Simulation summary

formula & symmetry & system & method & remark & result \\
\hline
RbKPu₂Cl₈ & P2/m & - & r²SCAN+rVV10 & - & nearest neighbours (Pu–Cl) 2.65 Å; nearest neighbours (K–Cl) 3.06 Å; nearest neighbours (Rb–Cl) 3.17 Å \\
stillwellite-type SrBPO₅ & - & n-type conduction & HSE06 + SOC & - & Seebeck coefficient at 900 K (doping 1e+18 per cm³) -544 μV/K; Seebeck coefficient at 900 K (doping 1e+19 per cm³) -347 μV/K; Seebeck coefficient at 900 K (doping 1e+20 per cm³) -164 μV/K \\
Ni4ZnGa3 & P4/mmm & - & r²SCAN & - & plasma frequency 6.82 eV; rms Fermi velocity 6.79 ×10⁵ m/s; resistivity times mean free path 7.34 ×10⁻¹⁶ Ω m²; lowest plasma frequency 6.77 eV; highest plasma frequency 6.85 eV; resistivity times mean free path along best axis 7.23 ×10⁻¹⁶ Ω m² \\
Sc₂GaBi & Cmcm & - & r²SCAN & - & interband ε2 (3 eV) 12; interband ε2 (5 eV) 9.1 \\
rhombohedral KSmS₂ (10-14)/monoclinic SrBi₂O₄ (100) & - & - & r²SCAN+rVV10 with HSE06 band edges & 4f levels left out & valence offset (film less substrate) 0.57 eV; conduction offset (film less substrate) 0.13 eV \\
PdPtGe₂ & P-3m1 & - & r²SCAN & - & plasma frequency 6.97 eV; rms Fermi velocity 8.26 ×10⁵ m/s; resistivity times mean free path 9.11 ×10⁻¹⁶ Ω m²; lowest plasma frequency 5.53 eV; highest plasma frequency 7.59 eV; resistivity times mean free path along best axis 7.73 ×10⁻¹⁶ Ω m² \\
BaSn₂Bi₃ & Pmmn & - & r²SCAN+rVV10 & - & mean Bader basin volume (Ba) 27.9 Å³; mean Bader basin volume (Sn) 33.0 Å³; mean Bader basin volume (Bi) 37.7 Å³ \\
C₁₂H₁₄AgN₃O₃S & Pc & - & HSE06 & - & calculated band gap 2.8 eV \\
ZnSn & Pm-3m & - & PBEsol & - & energy of formation 0.1 eV/atom \\
Sc₄NiCu & F-43m & - & r²SCAN & - & shear modulus 25.4 GPa; Young's modulus 68.9 GPa; Poisson ratio 0.36; density 4.41 g/cm³; hydrostatic bulk modulus 80.6 GPa; universal anisotropy index 0.08 \\
Sc5In3N8 & R-3m & - & r²SCAN & - & calculated smallest direct gap 2.213 eV \\
KCe₂Se₄ & Imma & - & HSE06 & - & sizes of the largest moments within atomic spheres (Ce) 0.99 μB \\